Calculated properties

GGA-PBE predicts that cubic double perovskite AlNbO₆Sr₂ has a unit cell volume of 483.6 Å³ and a number of atoms in the cell of 40. PET-MAD-S 1.6 (machine-learned potential) gives monoclinic Ba₂SnTe₃ [C2/c, monoclinic] a unit cell volume (Z = 4) of 971.2 Å³. r2SCAN+rVV10 predicts that monoclinic C₁₆H₁₄N₂O₄Pb [C2/c, monoclinic] has a unit cell volume of 1477 Å³ and a number of atoms in the cell of 148. SCAN predicts that orthorhombic As₂Ga₅P₂Sb [Imm2, orthorhombic] has a unit cell volume of 455.6 Å³, a number of atoms in the cell of 20 and a volume per atom of 22.78 Å³. PBE+U gives orthorhombic Cu₃F₁₂FeK₄ [Amm2, orthorhombic] a unit cell volume of 572.4 Å³ and a number of atoms in the cell of 40. r²SCAN predicts that monoclinic N₄Ti₃V₂ [C2/m, monoclinic] has a unit cell volume (Z = 2) of 179.4 Å³. GGA-PBEsol gives orthorhombic B₂NbZr [Amm2, orthorhombic] a unit cell volume (Z = 2) of 97.52 Å³ and a volume per atom of 12.19 Å³. PET-MAD-S 1.6 (machine-learned potential) gives orthorhombic BaN₈OSi₆ [Imm2, orthorhombic] a unit cell volume (Z = 2) of 381.2 Å³. revPBE gives rock-salt NY a unit cell volume (Z = 4) of 119.8 Å³. r²SCAN gives monoclinic CuO₁₂V₅ [C2/m, monoclinic] a unit cell volume (36 atoms) of 365.4 Å³. PET-MAD-S 1.6 (machine-learned potential) gives trigonal AuPdSn₂ [P3̄m1, trigonal] a unit cell volume (4 atoms) of 85.57 Å³. r²SCAN gives SrPdSi [P213] a unit cell volume (Z = 4) of 277.9 Å³. r2SCAN+D3(BJ) gives hexagonal MoSe₄Ti [P6̄m2, hexagonal] a unit cell volume of 127.2 Å³, a number of atoms in the cell of 6 and a volume per atom of 21.21 Å³. GGA-PBE gives cubic F₆HfV [Fm3̄m, cubic] a unit cell volume of 549.4 Å³, a number of atoms in the cell of 32 and a volume per atom of 17.17 Å³. GGA-PBEsol predicts that rhombohedral CHf₂N [R3̄m, rhombohedral] has a unit cell volume (hexagonal axes) of 142.1 Å³, a number of formula units Z of 3 and a volume per atom of 11.84 Å³. GGA-PBEsol gives trigonal BeHgMgS₃ [P3m1, trigonal] a unit cell volume (Z = 1) of 123.3 Å³. r²SCAN predicts that rhombohedral BeCo₃Ta₂ [R3̄m, rhombohedral] has a unit cell volume (hexagonal axes) of 215.9 Å³, a number of atoms in the cell of 18 and a volume per atom of 12.00 Å³. r2SCAN+rVV10 gives KLaGeS4 [P21] a unit cell volume of 366.7 Å³ and a number of formula units Z of 2. r²SCAN gives orthorhombic CrIr₂Ti₃ [Cmmm, orthorhombic] a unit cell volume (12 atoms) of 172.2 Å³. GGA-PBE predicts that monoclinic NbO₄V [Pc, monoclinic] has a unit cell volume (Z = 2) of 134.7 Å³. vdW-DF3-opt2 gives HfTi2 [P6/mmm] a unit cell volume (Z = 1) of 55.24 Å³ and a volume per atom of 18.41 Å³. r2SCAN+U+rVV10 predicts that triclinic Cu₂O₁₂Ti₅ [P1̄, triclinic] has a unit cell volume (38 atoms) of 422.2 Å³ and a volume per atom of 11.11 Å³. GGA-PBEsol predicts that triclinic B₂Na₆SSe₅ [P1, triclinic] has a unit cell volume (14 atoms) of 319.2 Å³ and a volume per atom of 22.80 Å³. GGA-PBEsol gives monoclinic PdRu₆ [C2/m, monoclinic] a unit cell volume of 189.4 Å³ and a number of atoms in the cell of 14. r²SCAN predicts that cubic NbSn [P2₁3, cubic] has a unit cell volume (Z = 4) of 161.5 Å³. GGA-PBEsol gives monoclinic Pt₄S₃Se₃Te₂ [Pm, monoclinic] a unit cell volume of 246.2 Å³, a number of formula units Z of 1 and a volume per atom of 20.52 Å³. r²SCAN gives EuYBrF4 [Pmma] a unit cell volume (14 atoms) of 264.2 Å³ and a volume per atom of 18.87 Å³. r²SCAN gives cubic CrCs₂F₆Na [Fm3̄m, cubic] a unit cell volume (Z = 4) of 654.1 Å³ and a volume per atom of 16.35 Å³. PET-OMAD-S (machine-learned potential) gives tetragonal GeSe₄Sn₃ [P4/mmm, tetragonal] a unit cell volume (8 atoms) of 201.4 Å³ and a volume per atom of 25.17 Å³. PET-OMat-S (machine-learned potential) predicts that orthorhombic NbSi₂TaW₂ [Fmm2, orthorhombic] has a unit cell volume (24 atoms) of 370.8 Å³. r²SCAN gives monoclinic Cl₃FeH₄N [Cm, monoclinic] a unit cell volume (Z = 4) of 509.8 Å³ and a volume per atom of 14.16 Å³. HSE gives GaAl2B2P5 [R3m] a unit cell volume (hexagonal axes, Z = 3) of 502.2 Å³.